First-principles data

Within a learned potential, quasi-harmonic to first order, at constant pressure, on a structure that the potential relaxed and DFT didn't, B4 Co4 Gd1 in #137 is found to have a heat capacity at constant pressure at 300 K by a learned potential of 178.2 J/(mol K).
Ge1 La1 Pd1 in #44 was studied in a learned potential, quasi-harmonic to first order, at constant pressure, on a structure that the potential relaxed and DFT didn't, where its heat capacity at constant pressure at 300 K by a learned potential equals 73.5 J/(mol K).
Within a learned potential, quasi-harmonic to first order, at constant pressure, on a structure that the potential relaxed and DFT didn't, Mo1 Zn9 in #164 is found to have a heat capacity at constant pressure at 300 K by a learned potential of 248 J/(mol K).
Within PET-OMAD, quasi-harmonic to first order, at constant pressure (on a structure that the potential relaxed and DFT didn't), Ba1 Rh2 Si2 in #139 is found to have a heat capacity at constant pressure at 300 K by a learned potential of 115.0 J/(mol K).
Zr5Pb3P in P63/mcm was studied in a learned potential, quasi-harmonic to first order, at constant pressure, on a structure that the potential relaxed and DFT didn't, where its heat capacity at constant pressure at 300 K by a learned potential equals 215.1 J/(mol K).
Hg4 In3 Pd2 Pr1 in #139 was studied in a learned potential, quasi-harmonic to first order, at constant pressure, on a structure that the potential relaxed and DFT didn't, where its heat capacity at constant pressure at 300 K by a learned potential equals 251 J/(mol K).
Within a learned potential, quasi-harmonic to first order, at constant pressure, on a structure that the potential relaxed and DFT didn't, As1 La1 N1 Ni1 in #129 is found to have a heat capacity at constant pressure at 300 K by a learned potential of 90.0 J/(mol K).
Within PET-OMAD, quasi-harmonic to first order, at constant pressure (on a structure that the potential relaxed and DFT didn't), NbOsSb in F-43m is found to have a heat capacity at constant pressure at 300 K by a learned potential of 71.4 J/(mol K).
Within a learned potential, quasi-harmonic to first order, at constant pressure, on a structure that the potential relaxed and DFT didn't, LuPdBC in P4/nmm is found to have a heat capacity at constant pressure at 300 K by a learned potential of 80.8 J/(mol K).
Within PET-OMat, quasi-harmonic to first order, at constant pressure (on a structure that the potential relaxed and DFT didn't), Al2 Ce1 Ni1 in #63 is found to have a heat capacity at constant pressure at 300 K by a learned potential of 92.8 J/(mol K).
anatase (TiO2) was studied in PET-OMAD, quasi-harmonic to first order, at constant pressure (on a structure that the potential relaxed and DFT didn't), where its heat capacity at constant pressure at 300 K by a learned potential equals 57.3 J/(mol K). As measured, it has a heat capacity of 55.48 J/(mol K) (anatase, 298 K).
Ge1 Ir2 Zn1 in #225 was studied in a learned potential, quasi-harmonic to first order, at constant pressure, on a structure that the potential relaxed and DFT didn't, where its heat capacity at constant pressure at 300 K by a learned potential equals 96.8 J/(mol K).
Within a learned potential, quasi-harmonic to first order, at constant pressure, on a structure that the potential relaxed and DFT didn't, K2 O5 Pb1 Sr2 in #12 is found to have a heat capacity at constant pressure at 300 K by a learned potential of 223 J/(mol K).
Pd3 S2 Tl2 in #166 was studied in PET-OMAD, quasi-harmonic to first order, at constant pressure (on a structure that the potential relaxed and DFT didn't), where its heat capacity at constant pressure at 300 K by a learned potential equals 172.9 J/(mol K).
Within a learned potential, quasi-harmonic to first order, at constant pressure, on a structure that the potential relaxed and DFT didn't, Cu1 Li1 Se1 in #216 is found to have a heat capacity at constant pressure at 300 K by a learned potential of 70.8 J/(mol K).
Within a learned potential, quasi-harmonic to first order, at constant pressure, on a structure that the potential relaxed and DFT didn't, La3HfSb5 in P63/mcm is found to have a heat capacity at constant pressure at 300 K by a learned potential of 222.3 J/(mol K).
Within a learned potential, quasi-harmonic to first order, at constant pressure, on a structure that the potential relaxed and DFT didn't, Ga8 Ir4 La1 Ru4 in #139 is found to have a heat capacity at constant pressure at 300 K by a learned potential of 410 J/(mol K).
Within a learned potential, quasi-harmonic to first order, at constant pressure, on a structure that the potential relaxed and DFT didn't, Ba1 Cu2 Se2 in #62 is found to have a heat capacity at constant pressure at 300 K by a learned potential of 125.0 J/(mol K).
B4 Co4 Lu1 in #86 was studied in a learned potential, quasi-harmonic to first order, at constant pressure, on a structure that the potential relaxed and DFT didn't, where its heat capacity at constant pressure at 300 K by a learned potential equals 171.9 J/(mol K).
Within a learned potential, quasi-harmonic to first order, at constant pressure, on a structure that the potential relaxed and DFT didn't, Y3Zn6Ga5 in Immm is found to have a heat capacity at constant pressure at 300 K by a learned potential of 344 J/(mol K).
NaDyPb2 in P4/mmm was studied in PET-OMat, quasi-harmonic to first order, at constant pressure (on a structure that the potential relaxed and DFT didn't), where its heat capacity at constant pressure at 300 K by a learned potential equals 105.2 J/(mol K).
Within a learned potential, quasi-harmonic to first order, at constant pressure, on a structure that the potential relaxed and DFT didn't, La in #225 is found to have a heat capacity at constant pressure at 300 K by a learned potential of 24.8 J/(mol K). When La (P63/mmc) is measured, the heat capacity is 26 J/(mol K) (273 to 373 K).
Within PET-OMAD, quasi-harmonic to first order, at constant pressure, on a structure that the potential relaxed and DFT didn't, Cu2 Hf1 Si2 in #139 is found to have a heat capacity at constant pressure at 300 K by a learned potential of 115.0 J/(mol K).
Rb5AgSb2 in R-3m was studied in a learned potential, quasi-harmonic to first order, at constant pressure, on a structure that the potential relaxed and DFT didn't, where its heat capacity at constant pressure at 300 K by a learned potential equals 211.2 J/(mol K).